DFT results

formula  symmetry  system  theory  remark  result  experiment
Ba$_3$NiSn$_4$  Pmmn  -  r2SCAN meta-GGA  -  absorptive part of the interband relative permittivity at 3 eV 13; absorptive part of the interband relative permittivity at 5 eV 6.8  -
Zr$_5$IrTe$_3$  C2/m  -  r2SCAN meta-GGA  -  rigidity modulus 37 GPa; E 97 GPa  -
TiV3Ga2C2  P3m1  -  r2SCAN meta-GGA  -  phonon energy at 50% accumulation of the 77 K electrical resistivity 18 meV  -
vanadium  Im$\bar{3}$m  uniaxially strained by +0.75% along [111]  r2SCAN meta-GGA  doubtful  room-temperature resistivity 31.3 uOhm cm  unstrained V (bcc, Im-3m): resistivity 20.1 μΩ cm (300 K, recommended, pure, corrected for thermal expansion)
RhAu$_7$  Fm$\bar{3}$m  -  r2SCAN meta-GGA  -  N(E$_F$) including spin-orbit coupling 0.62 per eV per atom  -
MgCl$_2$ (0001) (P$\bar{3}$m1)/Mg$_3$Nb$_6$O$_{11}$ (0001) (P$\bar{3}$m1), coincidence cell 2  -  -  r²SCAN+rVV10 with HSE06 band edges  -  barrier height for holes going from the film to the substrate -6.50 eV; barrier height for electrons going from the substrate to the film -0.677 eV  -
TcBe$_3$  P4/mmm  -  r2SCAN meta-GGA  -  bulk modulus K 181 GPa  -
Gd$_3$Co$_2$Zn  P4/mmm  with the lattice vectors of Lu$_3$Co$_2$Zn  HSE06 hybrid DFT  -  DOS near E$_F$ (about ±0.2 eV) 0.509 states/eV per atom; DOS spin polarization near E$_F$ 11.14 %; largest on-site spin moment 6.905 μ_B  -
rubidium tetrafluoroferrate(III)  P4/mbm  -  r²SCAN+U  -  ΔE to next VB (same spin) 0.00 eV  -
K-struvite (KMgPO$_4$·6H$_2$O)  -  -  r2SCAN meta-GGA  -  powder d$_{eff}$ 0.51 pm/V; maximum second-order NLO coefficient d for co-polarized fundamental and SH waves 0.85 pm/V; Miller's delta 0.273 pm/V  -
Na$_2$YbMoO$_4$(PO$_4$)  Ibca  -  r2SCAN meta-GGA  -  occupation n_5d per Yb atom 1.2; band center ε_5d − E$_{VBM}$ of occupied Yb states -3.44 eV; occupation n_4f per Yb atom 13; band center ε_4f − E$_{VBM}$ of occupied Yb states -1.21 eV; occupation n_4d per Mo atom 3.4; band center ε_4d − E$_{VBM}$ of occupied Mo states -3.70 eV  -
Zr2CO  R-3m  (10-14) surface  RPBE  -  RPBE-calculated nitrogen adsorption energy ΔE_N* -0.47 eV  -